Computed values

At the DFT-r2SCAN level, GaAlNSb in Pmc2_1 shows a formation energy from the elements of -0.31 eV/atom. According to DFT (LDA), Mg4RuAu3 in P4/mmm (remark: doubtful: it includes the strain energy of another functional's geometry) has a formation energy from the elements of -0.42 eV/atom. At the DFT-r2SCAN level, Ti5N3H2 in R-3m shows a formation energy from the elements of -1.38 eV/atom. At the DFT-r2SCAN level, ZrNiAs in P6_3/mmc shows a formation energy from the elements of -0.96 eV/atom. At the r2SCAN+rVV10 level, In2WO4 in C2 shows a formation energy from the elements of -1.68 eV/atom. At the r2SCAN+rVV10 level, C11H18Cl2N4OZn in P-1 shows a formation energy from the elements of -0.29 eV/atom. According to r2SCAN+rVV10, C3H4N8O4 in P-1 has a formation energy from the elements of -0.04 eV/atom. According to PET-OMat-S (machine-learned potential), Mg2Zn4Se5S in P1 has a formation energy from the elements of -0.89 eV/atom. At the DFT-r2SCAN level, Li2InScSe3S in P1 shows a formation energy from the elements of -1.38 eV/atom. At the r2SCAN+U level, Fe3GaO6 in Cm shows a formation energy from the elements of -1.79 eV/atom. At the PET-OMAD-S (machine-learned potential) level, MoPt in P4/nmm shows a formation energy from the elements of -0.21 eV/atom. According to DFT-r2SCAN, Y2CoB6 in Pbam has a formation energy from the elements of -0.60 eV/atom. At the DFT-PBEsol level, Pb5STe4 in R-3m shows a formation energy from the elements of -0.40 eV/atom. At the DFT-r2SCAN level, WPt6In in P4/mmm shows a formation energy from the elements of -0.34 eV/atom. At the DFT-r2SCAN level, PbY2CdO6 in R3 shows a formation energy from the elements of -2.46 eV/atom. At the DFT-r2SCAN level, Pd13P2 in P-1 shows a formation energy from the elements of -0.27 eV/atom. At the DFT-HSE06 level, Sc3ZrSn2 in P-4m2 (remark: doubtful: it includes the strain energy of another functional's geometry) shows a formation energy from the elements of -0.63 eV/atom. At the r2SCAN+D4 level, marcasite-type OsP2 shows a formation energy from the elements of -0.64 eV/atom. When it is measured, the formation enthalpy is -31.5 kcal/mol (298 K). According to PET-MAD-S 1.6 (machine-learned potential), CsKPH5 in Cm has a formation energy from the elements of -0.10 eV/atom. According to r2SCAN+rVV10, Cu2ZnGeTe2S2 in C2 has a formation energy from the elements of -0.35 eV/atom. At the DFT-r2SCAN level, MgHgS2 in Pna2_1 shows a formation energy from the elements of -0.92 eV/atom. At the DFT-HSE06 level, NbMoB4 in P6/mmm (SL with (m, n) = (2, 2)) (remark: doubtful: it includes the strain energy of another functional's geometry) shows a formation energy from the elements of -0.53 eV/atom. According to r2SCAN+rVV10, δ-GaSe in P6_3mc has a formation energy from the elements of -0.68 eV/atom. Measurements on GaSe (phase not stated) find a formation enthalpy of -38 kcal/mol, or -0.824 eV/atom (298 K). According to DFT-r2SCAN, NdRhSe in P6_3/mmc has a formation energy from the elements of -1.31 eV/atom. According to DFT-r2SCAN, MgZrPt2Sb2 in I-42d has a formation energy from the elements of -1.00 eV/atom. At the PET-MAD-S 1.6+D3(BJ) (machine-learned potential) level, MoSeTe in Pnnm shows a formation energy from the elements of -0.53 eV/atom. At the DFT-HSE06 level, L21 ScNi2Al (remark: doubtful: it includes the strain energy of another functional's geometry) shows a formation energy from the elements of -0.66 eV/atom. According to r2SCAN+D3(BJ)-ATM, Nb2Pd in I4/mcm has a formation energy from the elements of -0.08 eV/atom. At the r2SCAN+D3(BJ) level, KAl2NbO6 in R3 (remark: doubtful: it includes the strain energy of another functional's geometry) shows a formation energy from the elements of -2.86 eV/atom. At the DFT-r2SCAN level, Zr3Zn4Al2 in C2/m shows a formation energy from the elements of -0.46 eV/atom. At the DFT-HSE06 level, famatinite-type In3GaAs4 in I-42m (remark: doubtful: it includes the strain energy of another functional's geometry) shows a formation energy from the elements of -0.38 eV/atom. According to DFT-PBEsol, Hf3RuN4 in Cmmm has a formation energy from the elements of -1.25 eV/atom.